First-principles data

C36 TaCo2 by r²SCAN + SOC -> magnetic hardness parameter 1.26, bound on the energy product 194 kJ/m³, spin magnetisation 0.99 T
Ni3Ir (R-3m) by r²SCAN + SOC -> magnetic hardness parameter 3.58, bound on the energy product 99 kJ/m³, spin magnetisation 0.70 T